Computed values

orthorhombic C6H2Br2N2O in P2_12_12_1, no. 19 by r²SCAN+rVV10 -> electron effective mass mn* (density of states) 5.5 m_e, effective density of states at the conduction band edge at room temperature 3.3e+20 cm^-3, energy distance from the lowest conduction band to the next 0.00 eV, valence-band hole effective mass 13 m_e, effective hole mass for density of states calculations 11 m_e, effective density of states in the valence band at room temperature 9.4e+20 cm^-3
monoclinic IrSb3S6 in P2_1/m, no. 11 by r²SCAN+rVV10 -> electron effective mass mn* (density of states) 1.9 m_e, effective density of states at the conduction band edge at room temperature 6.8e+19 cm^-3, energy distance from the lowest conduction band to the next 0.00 eV, valence-band hole effective mass 0.96 m_e, effective hole mass for density of states calculations 1.5 m_e, effective density of states in the valence band at room temperature 4.5e+19 cm^-3
trigonal SnCdCaF6 in P312, no. 149 by DFT-r2SCAN -> electron effective mass mn* (density of states) 0.76 m_e, effective density of states at the conduction band edge at room temperature 1.7e+19 cm^-3, energy distance from the lowest conduction band to the next 2.41 eV, valence-band hole effective mass 1.8 m_e, effective hole mass for density of states calculations 2.6 m_e, effective density of states in the valence band at room temperature 1.1e+20 cm^-3
monoclinic SnTl2Rb2Br6 in C2/m, no. 12 by r²SCAN+rVV10 -> electron effective mass mn* (density of states) 0.60 m_e, effective density of states at the conduction band edge at room temperature 1.2e+19 cm^-3, energy distance from the lowest conduction band to the next 0.43 eV, valence-band hole effective mass 1.9 m_e, effective hole mass for density of states calculations 6.5 m_e, effective density of states in the valence band at room temperature 4.2e+20 cm^-3
monoclinic TiSnP2O8 in P2_1/m, no. 11 by DFT-r2SCAN -> electron effective mass mn* (density of states) 7.9 m_e, effective density of states at the conduction band edge at room temperature 5.6e+20 cm^-3, energy distance from the lowest conduction band to the next 0.00 eV, valence-band hole effective mass 4.3 m_e, effective hole mass for density of states calculations 6.6 m_e, effective density of states in the valence band at room temperature 4.2e+20 cm^-3
tetragonal YLaF6 in P4_2/m, no. 84 by DFT-r2SCAN -> electron effective mass mn* (density of states) 28 m_e, effective density of states at the conduction band edge at room temperature 3.7e+21 cm^-3, energy distance from the lowest conduction band to the next 0.00 eV, valence-band hole effective mass 5.0 m_e, effective hole mass for density of states calculations 5.6 m_e, effective density of states in the valence band at room temperature 3.3e+20 cm^-3
triclinic C22H16CuN10O6 in P-1, no. 2 by r²SCAN+rVV10 -> electron effective mass mn* (density of states) 16 m_e, effective density of states at the conduction band edge at room temperature 1.7e+21 cm^-3, separation between the lowest conduction band and the next one of the same spin 0.85 eV, energy of the opposite-spin conduction band minimum above the CBM 0.82 eV, effective hole mass for density of states calculations 9.9 m_e, effective density of states in the valence band at room temperature 7.8e+20 cm^-3
monoclinic Sr3B2S6 in C2/c, no. 15 by DFT-r2SCAN -> electron effective mass mn* (density of states) 3.1 m_e, effective density of states at the conduction band edge at room temperature 1.4e+20 cm^-3, energy distance from the lowest conduction band to the next 0.00 eV, valence-band hole effective mass 1.4 m_e, effective hole mass for density of states calculations 3.9 m_e, effective density of states in the valence band at room temperature 2e+20 cm^-3
KSr2PuCl8 in P2/m by r²SCAN+rVV10 -> electron effective mass mn* (density of states) 15 m_e, effective density of states at the conduction band edge at room temperature 1.4e+21 cm^-3, separation between the lowest conduction band and the next one of the same spin 0.05 eV, energy of the opposite-spin conduction band minimum above the CBM 1.65 eV, effective hole mass for density of states calculations 21 m_e, effective density of states in the valence band at room temperature 2.4e+21 cm^-3
monoclinic Ba2OAtF in C2/m, no. 12 by r²SCAN+rVV10 -> electron effective mass mn* (density of states) 0.37 m_e, effective density of states at the conduction band edge at room temperature 5.6e+18 cm^-3, energy distance from the lowest conduction band to the next 1.05 eV, valence-band hole effective mass 6.5 m_e, effective hole mass for density of states calculations 13 m_e, effective density of states in the valence band at room temperature 1.2e+21 cm^-3
RbK4Cl5 in C2/m by r²SCAN+rVV10 -> electron effective mass mn* (density of states) 0.44 m_e, effective density of states at the conduction band edge at room temperature 7.4e+18 cm^-3, energy distance from the lowest conduction band to the next 1.57 eV, valence-band hole effective mass 3.8 m_e, effective hole mass for density of states calculations 7.2 m_e, effective density of states in the valence band at room temperature 4.8e+20 cm^-3
tetragonal Sn2Y4K2S11 in P4/ncc, no. 130 by r²SCAN+rVV10 -> electron effective mass mn* (density of states) 0.99 m_e, effective density of states at the conduction band edge at room temperature 2.5e+19 cm^-3, energy distance from the lowest conduction band to the next 0.00 eV, valence-band hole effective mass 1.9 m_e, effective hole mass for density of states calculations 2.0 m_e, effective density of states in the valence band at room temperature 7.3e+19 cm^-3